First-principles data

When hexagonal MoSi2 (space group P6/mmm) is calculated with PBE+D2, the volume of the unit cell (3 atoms) is 40.97 Å³ and the volume per atom is 13.66 Å³.
When B20 RuGe (space group P213) is calculated with PBEsol, the volume of the unit cell (8 atoms) is 112.6 Å³ and the volume per atom is 14.08 Å³.
We ran PET-OMat-S (machine-learned potential) on rhombohedral Pt3Co3FeMn (space group R-3m) and found that its volume of the unit cell (hexagonal axes, Z = 3) is 319.1 Å³.
When MgHg3Se4 (space group R3m) is calculated with OFR2, the volume of the unit cell (hexagonal axes) is 677.8 Å³ and the number of atoms in the cell is 24.
When 2H-SiC (space group P63mc) is calculated with PBEsol, the volume of the unit cell (Z = 2) is 41.58 Å³ and the volume per atom is 10.40 Å³.
We ran r2SCAN on cubic CrCu6O8Br (space group Fm-3m) and found that its volume of the unit cell (Z = 4) is 725.8 Å³.
We ran r²SCAN+D3(BJ) on tetragonal Al8Hf (space group I4/mmm) and found that its volume of the unit cell (Z = 2) is 293.1 Å³.
When hexagonal Ru3Sb (space group P63/mmc) is calculated with r²SCAN+D3(BJ)+SOC, the volume of the unit cell (8 atoms) is 119.0 Å³ and the volume per atom is 14.88 Å³.